DFT-r2SCAN gives Cu2PbS3 (Cmc21, #36) a unit cell volume (Z = 4) of 508.8 Å³. r²SCAN+rVV10 predicts that CrHO5TlZn (Pnma, #62) has a conventional cell volume (Z = 4) of 446.8 Å³. DFT-r2SCAN predicts that Hg4CdTe5 (I-4m2) has a unit-cell volume (20 atoms) of 710.9 Å³. DFT-PBE predicts that GaAlSbAs (Cm) has a volume of the conventional unit cell (16 atoms) of 427.2 Å³. AM05 predicts that ordered Mg0.25Hg0.25Zn0.5Se (P3m1, #156) has a unit cell volume (8 atoms) of 201.1 Å³. PBE+U predicts that Ba2La2Mn4O11 (Cmmm, #65) has a volume of the conventional unit cell (Z = 2) of 507.3 Å³ and a volume per atom of 13.35 Å³. DFT-PBE gives Li2MoO4 (P63) a volume of the unit cell (Z = 2) of 252.8 Å³ and a volume per atom of 18.06 Å³. DFT-PBEsol predicts that In3PAs2 (P3m1) has a unit cell volume (Z = 1) of 163.6 Å³ and a volume per atom of 27.27 Å³. DFT-PBE gives Li4O4Si (Cmcm, #63) a unit cell volume (36 atoms) of 332.1 Å³. r²SCAN+rVV10 gives NaHSO4·H2O (Cc, #9) a volume of the conventional unit cell of 413.6 Å³, a number of atoms in the cell of 40 and a volume per atom of 10.34 Å³. DFT-PBE predicts that CoIrSi2 (P21, #4) has a volume of the conventional unit cell (8 atoms) of 98.46 Å³. DFT-PBEsol gives AlHg2Mg2 (P3, #143) a unit cell volume of 598.2 Å³ and a number of atoms in the cell of 30.